First-principles data

NpPu6O12 (space group R-3) by r2SCAN meta-GGA => unit cell volume (hexagonal axes) 863.6 Å³, number of formula units Z 3
Ti6WO12 (space group R-3) by HSE06 hybrid DFT => unit cell volume (hexagonal axes, 57 atoms) 596.7 Å³, volume per atom 10.47 Å³
Cs4K2BiP (space group P-6m2, no. 187) by r2SCAN+rVV10 => volume of the conventional unit cell (8 atoms) 369.0 Å³
AuCu3-type YPd3 by r2SCAN meta-GGA => volume of the conventional unit cell (Z = 1) 68.80 Å³, volume per atom 17.20 Å³